Calculated properties

| Crystal | Space group | System | Method | ΔEf [eV atom⁻¹] | expt. |
|---|---|---|---|---|---|
| tetragonal beryllium molybdate (BeMoO4) | I-4, tetragonal | - | r²SCAN | -2.36 | - |
| rhombohedral ZnCdMg2S4 | R3m, rhombohedral | - | PBEsol+D3(BJ) | -1.20 | - |
| CePu4O10 | I4/mmm | - | r2SCAN+U | -3.64 | - |
| monoclinic Mg(IO3)2·4H2O | P21/c, monoclinic | - | r2SCAN+rVV10 | -1.06 | - |
| cubic Al2Mn3Si3O12 | Ia-3d, cubic | - | BEEF-vdW | -2.48 | formation enthalpy -5686.9 kJ/mol (spessartine, 298 K) |
| C40 molybdenum disilicide | - | - | DFT-LDA | -0.50 | MoSi2 (tetragonal, I4/mmm): formation enthalpy -131.5 kJ/mol |
| Ti3Si5Ge | C2 | - | DFT-LDA | -0.61 | - |
| trigonal CrFeNaF6 | P321, trigonal | - | r2SCAN+U | -2.90 | - |
| Cr5Si | Cmmm | - | r²SCAN | -0.06 | - |
| monoclinic Hf4TeSe3 | Cc, monoclinic | Cc-ordered, unlike-pair fraction 50% | r²SCAN | -1.13 | - |
| triclinic AgRb2AsS4 | P-1, triclinic | - | r2SCAN+rVV10 | -0.77 | - |
| tetragonal Ir2TiHfSr | I-4m2, tetragonal | - | r²SCAN | -0.75 | - |